DFT results

At the r2SCAN+D3(BJ) level, the indium sulfide InS₃ [P1] shows a formation enthalpy of -0.4 eV per atom.
At the r2SCAN+rVV10 level, the calcium tin telluride Ca₂SnTe₄ [Pnma] shows an EFG Vzz (Sn) of -1.36 ×10²¹ V/m² and a quadrupole asymmetry parameter for tin of 0.19.
According to r2SCAN+rVV10 and r2SCAN, Ba3Zr2S7 [I4/mmm] has an electron Fröhlich parameter αe of 1.51, an Eb (electron polaron) of 53 meV, a polaron effective mass m*p (electron) of 0.46 mₑ, a Fröhlich electron-phonon coupling parameter for holes of 2.37, a polaron binding energy Ep (holes) of 84 meV and an effective mass of the hole polaron of 1.4 mₑ.
According to HSE06 + SOC, SrAuScTe3 [P21/m] has a lowest principal conductivity over scattering time at 300 K without doping of 6.1e-06 ×10¹⁸ per Ω m s, a lowest principal conductivity over scattering time at 600 K without doping of 0.0043 ×10¹⁸ per Ω m s and a lowest principal conductivity over scattering time at 900 K without doping of 0.049 ×10¹⁸ per Ω m s.